DFT results

| compound | space group | method | result |
|---|---|---|---|
| CuGe<sub>3</sub>Se<sub>3</sub>Te | P4/mmm, No. 123 | PBEsol | cell volume V (Z = 1) 167.7 Å³; volume per atom 20.96 Å³ |
| tantalum titanium platinum selenide Ta<sub>2</sub>TiPt<sub>2</sub>Se<sub>10</sub> | Cm, No. 8 | rVV10 | cell volume V (Z = 2) 681.4 Å³ |
| rocksalt burnt lime | Fm-3m, No. 225 | HSE06 | cell volume V (8 atoms) 110.5 Å³ |
| PtNi3 | Cmmm | EAM (force field) | cell volume V (Z = 2) 91.90 Å³ |
| palladium gold tin antimonide PdAuSnSb | P3m1, No. 156 | PBE | cell volume V 89.58 Å³; number of formula units Z 1; volume per atom 22.40 Å³ |
| Ag2CdSiSe2S2 | Pc | r2SCAN | cell volume V (16 atoms) 384.2 Å³ |
| VZn2Ga | P4/mmm | BEEF-vdW | cell volume V (Z = 1) 57.41 Å³ |
| C<sub>20</sub>H<sub>12</sub>As<sub>4</sub>S<sub>4</sub> | C2/c, No. 15 | PET-MAD-S 1.6+D3(BJ) (machine-learned potential) | cell volume V (160 atoms) 2169 Å³; volume per atom 13.55 Å³ |
| AgSr<sub>2</sub>O<sub>2</sub>Cl | R-3m, No. 166 | SevenNet-l3i5+D3(BJ) (machine-learned potential) | cell volume V (hexagonal axes, 18 atoms) 397.1 Å³; volume per atom 22.06 Å³ |
| NbKTeO<sub>6</sub> | Ima2, No. 46 | r2SCAN | cell volume V 545.8 Å³; number of atoms in the cell 36 |
| NbHf<sub>3</sub>C<sub>2</sub>N<sub>2</sub> | Pmm2, No. 25 | MACE-MPA-0 (machine-learned potential) | cell volume V (Z = 1) 94.66 Å³; volume per atom 11.83 Å³ |
| barium mercury selenide BaHgSe<sub>2</sub> | Pmc2<sub>1</sub>, No. 26 | rev-vdW-DF2 | cell volume V 498.7 Å³; number of atoms in the cell 16 |
| GaSiO<sub>2</sub> | P1, No. 1 | r2SCAN | cell volume V (Z = 20) 1323 Å³; volume per atom 16.54 Å³ |
| lithium zinc cadmium arsenide Li<sub>4</sub>Zn<sub>3</sub>CdAs<sub>4</sub> | P-43m, No. 215 | PBEsol | cell volume V (12 atoms) 213.2 Å³ |
| Mg<sub>2</sub>RuZn intermetallic | Imm2, No. 44 | r2SCAN | cell volume V (Z = 2) 125.5 Å³ |
| strontium scandium oxide Sr<sub>3</sub>Sc<sub>4</sub>O<sub>9</sub> | R-3m, No. 166 | r2SCAN | cell volume V (hexagonal axes) 661.5 Å³; number of formula units Z 3 |